formula  space group  method  result
trigonal MoMgKCl6  P-31c  r²SCAN + spin-orbit coupling  MCA constant 0.019 MJ/m³; spin-only magnetisation 0.14 T
tetragonal CuCoAs  P4/nmm  r²SCAN + spin-orbit coupling  MCA constant -0.46 MJ/m³; E_MCA -0.11 meV per magnetic atom; spin-only magnetisation 0.17 T
tetragonal Mn2Ba3S7  I4/mmm  r²SCAN + spin-orbit coupling  MCA constant -0.21 MJ/m³; E_MCA -0.18 meV per magnetic atom; spin-only magnetisation 0.26 T
triclinic C28H26Mn2N4O10  P-1  r²SCAN + spin-orbit coupling  MCA constant 0.019 MJ/m³; E_MCA 0.039 meV per magnetic atom; spin-only magnetisation 0.18 T